Task: estimate the r2SCAN+D3(BJ) result for trigonal Hf2S7SeSn2 (P3m1, no. 156).
Answer: unit cell volume 277.2 Å³ and number of atoms in the cell 12

Q: What does HSE06+D3(BJ) give for monoclinic AgGaP2S2Se4 (C2, no. 5)?
A: The unit cell volume (Z = 2) is 430.0 Å³.

Q: What does SevenNet-l3i5 (machine-learned potential) give for tetragonal BaO6Sc2Sr2 (I4/mmm, no. 139)?
A: The unit cell volume (Z = 2) is 358.5 Å³ and the volume per atom is 16.30 Å³.

Task: estimate the r²SCAN result for rhombohedral Au2Ga2HfMg2 (R-3m, no. 166).
Answer: unit cell volume (hexagonal axes) 388.5 Å³ and number of formula units Z 3

Task: estimate the GGA-PBE result for trigonal AlLuO3 (P3m1, no. 156).
Answer: unit cell volume 62.30 Å³ and number of formula units Z 1

Task: estimate the MS2 result for rhombohedral B4C (R-3m, no. 166).
Answer: unit cell volume (hexagonal axes) 328.9 Å³ and number of formula units Z 9

Q: What does r²SCAN give for orthorhombic CaZn (Cmcm, no. 63)?
A: The unit cell volume is 209.0 Å³ and the number of atoms in the cell is 8.

Q: What does DFT-LDA give for tetragonal HfMgTi2 (P4/mmm, no. 123)?
A: The unit cell volume (Z = 1) is 71.24 Å³ and the volume per atom is 17.81 Å³.

Task: estimate the DFT-LDA result for tetragonal CuGa2Ir4Mn (P4/mmm, no. 123) (remark: not the ground state).
Answer: unit cell volume (Z = 1) 104.4 Å³

Task: estimate the r²SCAN result for rhombohedral AuCuF6 (R-3, no. 148).
Answer: unit cell volume (hexagonal axes, Z = 3) 336.6 Å³

Task: estimate the vdW-DF result for tetragonal BiO2Y2 (I4/mmm, no. 139).
Answer: unit cell volume (10 atoms) 212.5 Å³

Q: What does OFR2 give for oP10-B4Fe?
A: The unit cell volume (10 atoms) is 71.50 Å³.

Task: estimate the GGA-PBEsol result for tetragonal TaTi4W5 (P4/mmm, no. 123).
Answer: unit cell volume 157.2 Å³ and number of atoms in the cell 10

Q: What does MACE-MPA-0 (machine-learned potential) give for rhombohedral Cu3Si2 (R-3m, no. 166)?
A: The unit cell volume (hexagonal axes) is 190.0 Å³ and the number of atoms in the cell is 15.

Task: estimate the r²SCAN result for orthorhombic Mo5NbV6 (Cmmm, no. 65).
Answer: unit cell volume 347.8 Å³ and number of atoms in the cell 24

Q: What does r²SCAN give for Cs7Rb2OTe (Cmcm)?
A: The unit cell volume (44 atoms) is 3503 Å³.